DFT results

| Compound | Symmetry | Theory | Remark | Result |
|---|---|---|---|---|
| tetragonal MoW2Nb | P4mm | PBE | - | unit cell volume (Z = 1) 65.84 Å³ |
| cubic PtNa2F6 | Fm-3m | r2SCAN | - | unit cell volume 479.4 Å³; number of formula units Z 4 |
| orthorhombic MoWNb14 | Cmmm | r2SCAN | - | unit cell volume (32 atoms) 566.4 Å³ |
| tetragonal Hf2GeSiO8 | I-4 | MACE-MPA-0 (machine-learned potential) | - | unit cell volume 246.1 Å³; number of formula units Z 2 |
| InGaN2 | Cm | GFN1-xTB (tight binding) | - | unit cell volume (16 atoms) 238.8 Å³ |
| monoclinic Sc8P3Se4 | C2/m | r2SCAN | - | unit cell volume (30 atoms) 610.8 Å³ |
| tetragonal NiCo2Fe2 | I4mm | EAM (force field) | - | unit cell volume 113.4 Å³; number of atoms in the cell 10 |
| Ga7AlTe8 | P3m1 | r2SCAN+D3(BJ) | - | unit cell volume 488.4 Å³; number of formula units Z 1; volume per atom 30.52 Å³ |
| CdGeTi2O6 | R3 | SevenNet-l3i5 (machine-learned potential) | - | unit cell volume (hexagonal axes) 385.6 Å³; number of formula units Z 3 |
| monoclinic (C3H6O)(Br2) | C2/c | r2SCAN+D4 | - | unit cell volume (48 atoms) 636.5 Å³ |
| trigonal Ag3Pt6Ir | P3m1 | MACE-MPA-0 (machine-learned potential) | - | unit cell volume 161.2 Å³; number of formula units Z 1 |
| tetragonal FeBi31O32Se16 | P4mm | r2SCAN | - | unit cell volume (Z = 1) 1482 Å³; volume per atom 18.52 Å³ |
| monoclinic Sc4Se3Te3 | C2/m | LDA | - | unit cell volume 514.5 Å³; number of formula units Z 2 |
| orthorhombic ZnCs2Cl3F2 | Amm2 | LDA | doubtful: it relaxed to a cell whose proportions differ from the given one's by over 8% | unit cell volume (Z = 2) 376.7 Å³; volume per atom 23.54 Å³ |
| cubic SnAuSb | F-43m | SevenNet-0 (machine-learned potential) | - | unit cell volume (Z = 4) 323.6 Å³ |
| wurtzite GaAs | P6_3mc | WC | - | unit cell volume (Z = 2) 92.03 Å³ |
| monoclinic NbTa2AsO10 | Pm | PET-OMat-S (machine-learned potential) | - | unit cell volume (14 atoms) 192.5 Å³ |
| D022-Ga3Ti | - | PBE | - | unit cell volume 127.4 Å³; number of atoms in the cell 8; volume per atom 15.93 Å³ |
| In2AlGa3P4Sb2 | Cm | PBEsol | - | unit cell volume 591.4 Å³; number of atoms in the cell 24 |
| orthorhombic Li2CsSb | Amm2 | SevenNet-0 (machine-learned potential) | - | unit cell volume (8 atoms) 255.4 Å³; volume per atom 31.92 Å³ |
| tetragonal AlGa2Ni3 | P4/mmm | r2SCAN+rVV10 | - | unit cell volume 70.49 Å³; number of formula units Z 1 |
| tetragonal ZrMgSc | I4mm | r2SCAN | - | unit cell volume (6 atoms) 140.8 Å³; volume per atom 23.46 Å³ |
| monoclinic FeI3 | C2/m | r2SCAN+rVV10 | - | unit cell volume (Z = 4) 555.5 Å³ |
| trigonal ScMg3N3 | P3_1 | r2SCAN | - | unit cell volume (21 atoms) 281.2 Å³ |
| Ta2RuPt | I4/mmm | MACE-MPA-0 (machine-learned potential) | - | unit cell volume (Z = 2) 130.7 Å³ |
| hexagonal RuWSi | P-62m | PBE | - | unit cell volume (9 atoms) 127.8 Å³ |
| Ge7S5Se2 | R-3m | PET-OMat-S (machine-learned potential) | - | unit cell volume (hexagonal axes, 42 atoms) 875.2 Å³; volume per atom 20.84 Å³ |
| rhombohedral SnInBr3 | R-3 | optB86b-vdW | - | unit cell volume (hexagonal axes, Z = 6) 1031 Å³; volume per atom 34.38 Å³ |
| trigonal Al3Ga5Sb8 | P3m1 | PBEsol | - | unit cell volume (16 atoms) 459.9 Å³; volume per atom 28.75 Å³ |
| orthorhombic GeSiCSn | Pmm2 | PET-MAD-S 1.6 (machine-learned potential) | - | unit cell volume (Z = 1) 72.23 Å³ |
| tetragonal BiCa2As | P4/mmm | r2SCAN | - | unit cell volume 108.2 Å³; number of atoms in the cell 4 |
| tetragonal BaO2 | I4/mmm | vdW-DF-cx | - | unit cell volume 98.95 Å³; number of atoms in the cell 6 |